DFT-r2SCAN predicts that AcOs2Si2 in I4/mmm has an interband imaginary permittivity ε″ at 0.5 eV of 14, an interband imaginary permittivity ε″ at 0.75 eV of 26, an interband imaginary permittivity ε″ at 1 eV of 27, an interband imaginary permittivity ε″ at 1.25 eV of 17, an interband imaginary permittivity ε″ at 1.5 eV of 9.9 and an interband imaginary permittivity ε″ at 2 eV of 9.0.